Within r²SCAN, monoclinic Ca$_{4}$O$_{3}$F$_{2}$ in C2/m, no. 12 is found to have a unit cell volume of 274.7 Å³ and a number of atoms in the cell of 18.
Within SevenNet-l3i5 (machine-learned potential), karrooite (Ti$_{2}$MgO$_{5}$) in Cmcm, no. 63 is found to have a unit cell volume of 374.0 Å³ and a number of atoms in the cell of 32.
Within PBE, orthorhombic ordered Mg$_{0.5}$Hg$_{0.5}$Se$_{0.25}$Te$_{0.75}$ in Fmm2, no. 42 is found to have a volume of the conventional unit cell of 1090 Å³ and a number of atoms in the cell of 32.
Within MACE-MPA-0 (machine-learned potential), orthorhombic Ni$_{2}$CoFe$_{5}$ in Cmm2, no. 35 is found to have a conventional cell volume of 186.1 Å³ and a number of atoms in the cell of 16.
Within r²SCAN+rVV10, GeMo2O6 in P42/mnm is found to have a unit cell volume (Z = 2) of 187.6 Å³.
La8In2N5 in Cmmm was studied in PBE, where its unit cell volume (30 atoms) equals 700.2 Å³.
Within PBEsol, tetragonal PtIr$_{5}$ in P4/mmm, no. 123 is found to have a unit cell volume of 85.47 Å³ and a number of atoms in the cell of 6.
Within PBEsol, monoclinic Bi$_{4}$Ca$_{4}$O$_{8}$ICl$_{3}$ in Cm, no. 8 is found to have a unit cell volume of 770.7 Å³ and a number of formula units Z of 2.
Within HSE06, tetragonal InAg$_{2}$Ni in I4/mmm, no. 139 is found to have a volume of the conventional unit cell of 132.7 Å³ and a number of atoms in the cell of 8.
Within PBEsol, HfTiGe2O8 in Imm2 is found to have a conventional cell volume of 251.1 Å³ and a number of formula units Z of 2.
Within r²SCAN, tetragonal ZnCu$_{2}$Br$_{4}$ in I$\bar{4}$2m, no. 121 is found to have a volume of the unit cell of 355.6 Å³ and a number of atoms in the cell of 14.
tetragonal FePbCO$_{2}$ in P4/mmm, no. 123 was studied in vdW-DF-C09, where its unit-cell volume (Z = 1) equals 58.16 Å³.
Within LDA, tetragonal Li$_{3}$Zn in I4/mmm, no. 139 is found to have a cell volume of 120.4 Å³, a number of atoms in the cell of 8 and a volume per atom of 15.05 Å³.
Within r²SCAN, hexagonal YbTe in P6$_{3}$/mmc, no. 194 is found to have a unit cell volume of 126.2 Å³, a number of formula units Z of 2 and a volume per atom of 31.54 Å³.
Within PBEsol, M-fergusonite NbLuO$_{4}$ is found to have a volume of the conventional unit cell (Z = 4) of 280.6 Å³.
Within r²SCAN, tetragonal ZnPd$_{8}$ in I4/mmm, no. 139 is found to have a unit cell volume of 265.0 Å³ and a number of formula units Z of 2.